First-principles data

1. In₃GaO₆ (space group R3): DFT-r2SCAN unit cell volume (hexagonal axes, 30 atoms) 356.7 Å³
2. Na₃ScF₆ (space group Fm3̄m): DFT-r2SCAN volume of the unit cell 569.2 Å³, number of formula units Z 4
3. MoCoP (space group Pnma): DFT-r2SCAN cell volume 143.4 Å³, number of formula units Z 4, volume per atom 11.95 Å³
4. SrAl₂Se₄ (space group Cccm): r2SCAN+rVV10 volume of the conventional unit cell (Z = 4) 742.8 Å³
5. Ag₂Cu₂SeTe (space group P4mm): r2SCAN+rVV10 volume of the conventional unit cell 111.6 Å³, number of formula units Z 1
6. W₃ZrS₈ (space group P6̄m2): GFN1-xTB (tight binding) unit cell volume 216.6 Å³, number of atoms in the cell 12, volume per atom 18.05 Å³
7. BaCoSn₃ (space group I4mm): SevenNet-l3i5 (machine-learned potential) volume of the unit cell 261.6 Å³, number of formula units Z 2, volume per atom 26.16 Å³
8. příbramite (CuSbSe2) (space group Pnma): r2SCAN+rVV10 cell volume V (16 atoms) 376.0 Å³
9. CaAlSiO4F (space group C2/c): DFT-r2SCAN volume of the unit cell 344.3 Å³, number of atoms in the cell 32, volume per atom 10.76 Å³
10. TaVCo6 (space group P-6m2): DFT-r2SCAN volume of the conventional unit cell 89.07 Å³, number of atoms in the cell 8
11. Ta₂W₂Ti (space group P1̄): DFT-PBEsol unit cell volume (Z = 1) 82.31 Å³
12. Sr₂CaMgF₈ (space group I4/mmm): DFT-r2SCAN cell volume V (24 atoms) 333.3 Å³
13. Ba₂Fe₂O₅ (space group Pbam): DFT-r2SCAN unit cell volume 256.5 Å³, number of formula units Z 2
14. Ag₇Sn (space group P6̄m2): DFT-PBEsol unit cell volume 138.7 Å³, number of atoms in the cell 8
15. K₃Sr₂NpS₆ (space group C2/m): r2SCAN+rVV10 conventional cell volume 663.8 Å³, number of atoms in the cell 24
16. CuBrCl₅ (space group P1̄): DFT-PBE unit cell volume (Z = 1) 259.4 Å³